First-principles data

1. TiRhZnIn [#216]: r2SCAN unscreened Drude plasma frequency ħω_p 1.42 eV, lowest plasmon energy 13.35 eV, onset of interband transitions 0.91 eV, opaque-surface solar absorptance α<sub>sol</sub> 44 %, daylight transmittance of a 10 nm film 26 %, mean imaginary part of the interband dielectric function from 800 to 2500 nm 27
2. TaNbW<sub>2</sub>B<sub>4</sub> [#25]: r2SCAN unscreened Drude plasma frequency ħω_p 6.17 eV, unscreened plasma energy (minimum over polarisation directions) 5.38 eV, plasmonic quality factor −ε<sub>1</sub>/ε<sub>2</sub> at 633 nm 0.13, opaque-surface solar absorptance α<sub>sol</sub> 39 %, daylight transmittance of a 10 nm film 26 %, width of the hyperbolic region 0.00 eV
3. Y<sub>3</sub>Au<sub>4</sub>Si<sub>4</sub> [#71]: r2SCAN unscreened Drude plasma frequency ħω_p 3.60 eV, unscreened plasma energy (minimum over polarisation directions) 2.32 eV, lowest plasmon energy 15.48 eV, opaque-surface solar absorptance α<sub>sol</sub> 49 %, daylight transmittance of a 10 nm film 36 %, width of the hyperbolic region 0.00 eV
4. Ti<sub>2</sub>V<sub>3</sub>B<sub>6</sub> [#65]: r2SCAN unscreened Drude plasma frequency ħω_p 3.14 eV, unscreened plasma energy (minimum over polarisation directions) 2.38 eV, lowest plasmon energy 22.87 eV, opaque-surface solar absorptance α<sub>sol</sub> 45 %, daylight transmittance of a 10 nm film 24 %, width of the hyperbolic region 0.00 eV
5. W<sub>3</sub>Ir<sub>5</sub> [#65]: r2SCAN unscreened Drude plasma frequency ħω_p 5.06 eV, unscreened plasma energy (minimum over polarisation directions) 4.88 eV, lowest plasmon energy 14.28 eV, plasmonic quality factor −ε<sub>1</sub>/ε<sub>2</sub> at 633 nm 0.05, opaque-surface solar absorptance α<sub>sol</sub> 34 %, daylight transmittance of a 10 nm film 13 %
6. Y<sub>4</sub>Mg<sub>3</sub>Au [#123]: r2SCAN unscreened Drude plasma frequency ħω_p 3.32 eV, unscreened plasma energy (minimum over polarisation directions) 3.16 eV, lowest plasmon energy 11.50 eV, plasmonic quality factor −ε<sub>1</sub>/ε<sub>2</sub> at 633 nm 0.20, opaque-surface solar absorptance α<sub>sol</sub> 44 %, daylight transmittance of a 10 nm film 32 %
7. ZrNi<sub>4</sub>Sn [#216]: r2SCAN unscreened Drude plasma frequency ħω_p 2.76 eV, lowest plasmon energy 15.27 eV, opaque-surface solar absorptance α<sub>sol</sub> 39 %, daylight transmittance of a 10 nm film 15 %, mean imaginary part of the interband dielectric function from 800 to 2500 nm 47
8. La<sub>2</sub>Pd<sub>3</sub>PtIn<sub>2</sub> [#156]: r2SCAN unscreened Drude plasma frequency ħω_p 4.45 eV, unscreened plasma energy (minimum over polarisation directions) 3.02 eV, lowest plasmon energy 11.55 eV, plasmonic quality factor −ε<sub>1</sub>/ε<sub>2</sub> at 633 nm 0.54, opaque-surface solar absorptance α<sub>sol</sub> 39 %, daylight transmittance of a 10 nm film 48 %
9. ZrRh [#221]: r2SCAN unscreened Drude plasma frequency ħω_p 6.95 eV, lowest plasmon energy 11.36 eV, plasmonic quality factor −ε<sub>1</sub>/ε<sub>2</sub> at 633 nm 0.24, opaque-surface solar absorptance α<sub>sol</sub> 39 %, daylight transmittance of a 10 nm film 45 %, mean imaginary part of the interband dielectric function from 800 to 2500 nm 20
10. V<sub>6</sub>ReOs [#123]: r2SCAN unscreened Drude plasma frequency ħω_p 6.37 eV, lowest plasmon energy 11.03 eV, opaque-surface solar absorptance α<sub>sol</sub> 37 %, daylight transmittance of a 10 nm film 17 %, width of the hyperbolic region 0.00 eV, mean imaginary part of the interband dielectric function from 800 to 2500 nm 36
11. Nb5B2S2 [Cmce]: r2SCAN unscreened Drude plasma frequency ħω_p 3.48 eV, unscreened plasma energy (minimum over polarisation directions) 2.56 eV, lowest plasmon energy 22.35 eV, opaque-surface solar absorptance α<sub>sol</sub> 42 %, daylight transmittance of a 10 nm film 23 %, width of the hyperbolic region 0.00 eV
12. Ta3Ru2Rh [P4/mmm]: r2SCAN unscreened Drude plasma frequency ħω_p 5.02 eV, unscreened plasma energy (minimum over polarisation directions) 3.06 eV, lowest plasmon energy 15.08 eV, opaque-surface solar absorptance α<sub>sol</sub> 39 %, daylight transmittance of a 10 nm film 16 %, width of the hyperbolic region 0.04 eV